Calculated properties

With PBE+D3(BJ), we obtain for Hf2 S8 V1 Zr1 in P-3m1, trigonal a conventional cell volume (Z = 1) of 244.8 Å³.